Q: What does r2SCAN give for Ti3Ge2 [P4/mbm] (remark: the magnetic order is undecided)?
A: The total magnetic moment is 0.00 μB per formula unit.